orthorhombic FeGa2N3 (Cmc21, orthorhombic) by DFT-r2SCAN (remark: not an altermagnet) -> spin polarisation of a current along its best direction 0.00 %, largest altermagnetic splitting 0.00 eV, mean altermagnetic splitting 0.000 eV